Simulation summary

BaN6 (P2_1/m, No. 11) by r2SCANh -> ε_∞ 2.87
Pt4PdLa2Si3 (P-4m2, No. 115) by r²SCAN -> cell volume per atom 18.7 Å3/atom
Zr3B2P8O24F10 (10-1) (P-1, No. 2) by r2SCAN+rVV10 -> surface formation energy 0.13 J m-2
InCdPSe (R3m, No. 160), Cd vacancy by r2SCAN+rVV10 with HSE06 band edges (remark: further charges may be stable) -> N_unpaired (q = +2) 0.00, N_unpaired (q = -1) 1, N_unpaired (q = -2) 0.00
Mn2TaTi3 (101) (P4/mmm, No. 123), 11.3 Å slab by r²SCAN -> mean NN distance 2.554 angstrom, separation of the film's two opposite outermost atomic planes 11.04 angstrom, minimum interatomic distance 2.372 angstrom
Ti4Co5Al (P4/mmm) by r²SCAN -> net magnetic moment μ 0.39 μ_B/atom
Ni9Mn2Ge (P4/mmm, No. 123) by r²SCAN -> Ni–Ge nearest-neighbor distance 2.49 angstrom, closest Ni–Ni contact distance 2.49 angstrom, Mn–Ni nearest-neighbor distance 2.50 angstrom
Zr2Co3Ru (P63/mmc) by r2SCAN + spin-orbit coupling -> orbital moment μ_L of Co for spins parallel to the c axis 0.075 μ_B, orbital moment μ_L of Ru for spins parallel to the c axis 0.020 μ_B, Co orbital moment for magnetization along the a axis 0.073 μ_B
B2NAs (P-4m2), -1.6% uniaxial strain along [001] by GFN1-xTB (tight binding) -> calculated minimum direct band gap 2.208 eV
2H-VS2 by r2SCAN+rVV10 -> electron effective mass m_n* (density of states) 7.6 m_e, effective density of states in the conduction band at 300 K 5.2e+20 per cm³, energy separation to the next conduction band of the same spin 0.60 eV, valence-band hole effective mass 1.2 m_e, hole DOS effective mass 1.2 m_e, valence-band effective DOS at 300 K 3.5e+19 per cm³
ScBaO3 (Pm-3m, No. 221) by HSE06 -> calculated E_g (one spin channel) 6.63 eV
GaAu5Y6 (Immm, No. 71) by r²SCAN -> CIE 1976 lightness 72, CIELAB a* (+ red, − green) 1, CIE b* 5, chroma C* 5
cubic La2Hf2O7 (110) grown on cubic TiNiSn (110) by r2SCAN+rVV10 with HSE06 band edges -> barrier height for holes going from La2Hf2O7 to TiNiSn -2.90 eV, barrier height for electrons going from TiNiSn to La2Hf2O7 2.41 eV
C2H18CdN2O12S2 (P-1, No. 2) by rVV10 (remark: doubtful) -> directionally averaged hole effective mass (harmonic mean) 3.951 m_e
TiCl3 (P31) by r2SCAN+U+rVV10 -> elastic stiffness C15 -0.8 GPa
PtMgSr3O6 (R-3c, No. 167), N atom occupying an O lattice site, at the allowed chemical potentials that minimize its formation energy by r2SCAN with HSE06 band edges -> defect formation energy at the valence band maximum (q = 0) 3.69 eV, defect formation energy at the valence band maximum (q = -1) 5.81 eV
Cu5CaAs4 (P-3m1, No. 164) by r²SCAN -> cell volume per atom 17.4 Å3/atom
SnGe4S4Te (Cm, No. 8), neutral Ge vacancy (site 1 of 4), supercell size: 30 atoms by r2SCAN-L -> calculated maximum gap around the Fermi energy 0.394 eV, calculated highest occupied to lowest unoccupied eigenvalue gap 0.000 eV
BiIn3Ag (P2_1/m, No. 11) by r2SCAN+rVV10 -> density of states at the Fermi level with spin-orbit coupling 0.41 per eV per atom
Zr3NiRhPdAl3 (P-6) by r²SCAN -> resistivity temperature coefficient α at 300 K 0.36 % per K, electrical resistivity at 77 K 7.7 μΩ-cm, electrical resistivity ρ at 300 K of a 8 nm wire oriented along the most favourable of the three axes 23 μΩ-cm, current-weighted MFP at 300 K 8.4 nm, τ_Drude (300 K) 13 fs, κ_e (Wiedemann–Franz, 300 K) 17 W m⁻¹ K⁻¹
Al3Sc4Ge (Pmm2, No. 25) by r²SCAN -> CIE 1976 lightness 72, CIELAB a* (+ red, − green) 2, CIE b* 1, chroma C* 2
PtPdZrSc (F-43m, No. 216) by r²SCAN -> Sc 3d electron count per atom (filled states) 1.7, E_F-referenced center of mass of the occupied Sc 3d partial DOS -2.82 eV, Zr 4d electron count per atom (filled states) 3.0, E_F-referenced center of mass of the occupied Zr 4d partial DOS -2.84 eV, Pd 4d electron count per atom (filled states) 9.3, E_F-referenced center of mass of the occupied Pd 4d partial DOS -3.74 eV
CaGeN2 (I-42d), holes by HSE06 + spin-orbit coupling -> Seebeck coefficient α for a doping density of 1e+18/cm³ at 300 K 495 μV/K, Seebeck coefficient α for a doping density of 1e+19/cm³ at 300 K 300 μV/K, Seebeck coefficient α for a doping density of 1e+20/cm³ at 300 K 126 μV/K, Seebeck coefficient α for a doping density of 1e+21/cm³ at 300 K 44 μV/K
Y2Zn2GeSi (Pmmn) by r²SCAN -> bare Drude plasma energy 4.20 eV, unscreened plasma energy (minimum over polarisation directions) 3.66 eV, energy of the lowest plasmon mode 14.80 eV, solar absorptance α_s (opaque) 53 %, VLT (10 nm film) 24 %, spectral width of the hyperbolic regime 0.00 eV